First-principles data

GGA-PBE gives Al₃In₂As₃Sb₂ (Cm) a conventional cell volume of 571.9 Å³ and a number of formula units Z of 2.
PET-OMAD-S (machine-learned potential) predicts that BaRh₂GeP (Fmm2) has a conventional cell volume (20 atoms) of 401.4 Å³ and a volume per atom of 20.07 Å³.